First-principles data

We ran PET-OMat-S (machine-learned potential) on SnSi6Ge7 [R3, no. 146] and found that its unit cell volume (hexagonal axes, 42 atoms) is 960.4 Å³.

We ran DFT-PBE on YNiC2 [Amm2] and found that its unit cell volume (Z = 2) is 98.12 Å³ and its volume per atom is 12.27 Å³.